When GdCoGa2 in Cmmm is calculated with r²SCAN, the isochoric heat capacity C$_V$ at T = 50 K is 35.2 J/(mol K), the isochoric heat capacity C$_V$ at T = 100 K is 68.8 J/(mol K), the isochoric heat capacity C$_V$ at T = 200 K is 89.6 J/(mol K), the isochoric heat capacity C$_V$ at T = 298 K is 94.8 J/(mol K), the isochoric heat capacity C$_V$ at T = 600 K is 98.4 J/(mol K) and the isochoric heat capacity C$_V$ at T = 1000 K is 99.2 J/(mol K). We ran r²SCAN on Ga$_4$PtIr$_3$ in P4/mmm, #123 and found that its ΔE$_{hull}$ is 49 meV/atom, its cohesive energy per atom is 5.26 eV atom⁻¹, its total density of states (TDOS) at E$_F$ is 0.22 per eV per atom, its bare Sommerfeld coefficient is 4.08 mJ/(mol K²), its density ρ is 15.42 g cm⁻³ and its SOC-corrected formation energy is -0.429 eV atom⁻¹. We ran r²SCAN on Fe$_2$PrSi$_2$ in I4/mmm, #139 and found that its ΔE$_{hull}$ is 9 meV/atom, its total density of states (TDOS) at E$_F$ is 0.30 per eV per atom, its bare Sommerfeld coefficient is 3.55 mJ/(mol K²), its density ρ is 6.12 g cm⁻³ and its net magnetic moment excluding 4f moments is 5.11 μB per formula unit. When HfFe4Pd in F-43m (+4.5% shear strain between [110] and [001]) is calculated with PBEsol+DMFT, the linear specific heat coefficient γ is 170.34 mJ/(mol K²). When Hf$_2$VSSe$_5$ in Cm, #8 is calculated with PBEsol+DMFT, the linear specific heat coefficient γ is 27.621 mJ/(mol K²). When CoN$_2$H$_6$Cl$_2$ in C2/m, #12 is calculated with r2SCAN+U+rVV10, the isochoric heat capacity C$_V$ at T = 50 K is 38 J/(mol K), the isochoric heat capacity C$_V$ at T = 100 K is 86 J/(mol K), the isochoric heat capacity C$_V$ at T = 200 K is 129 J/(mol K), the isochoric heat capacity C$_V$ at T = 298 K is 150 J/(mol K), the isochoric heat capacity C$_V$ at T = 600 K is 186 J/(mol K) and the isochoric heat capacity C$_V$ at T = 1000 K is 214 J/(mol K). When In$_2$Ag$_8$Mg in C2/m, #12 is calculated with r²SCAN, the ΔE$_{hull}$ is 12 meV/atom, the cohesive energy per atom is 2.75 eV atom⁻¹, the total density of states (TDOS) at E$_F$ is 0.26 per eV per atom, the bare Sommerfeld coefficient is 6.7 mJ/(mol K²) and the density ρ is 9.25 g cm⁻³. When InZr$_2$C MAX phase is calculated with r²SCAN, the ΔE$_{hull}$ is 0.0 meV/atom, the cohesive energy per atom is 6.18 eV atom⁻¹, the total density of states (TDOS) at E$_F$ is 0.26 per eV per atom, the bare Sommerfeld coefficient is 2.40 mJ/(mol K²) and the density ρ is 6.98 g cm⁻³. As measured, it has a density of 7.1 g/cm³ (theoretical density from lattice parameters).